In12PdY4 (Im-3m, cubic) by PBEsol, quasi-harmonic to first order -> orientationally averaged linear TEC α at room temperature (GGA-PBEsol) 16.2 ppm/°C, average α_L (PBEsol, 300–1000 K) 16.6 ppm/°C, thermodynamic Gruneisen parameter γ_th from PBEsol at room temperature 1.91, thermal pressure coefficient αK_T at room temperature (PBEsol) 3.32 MPa/K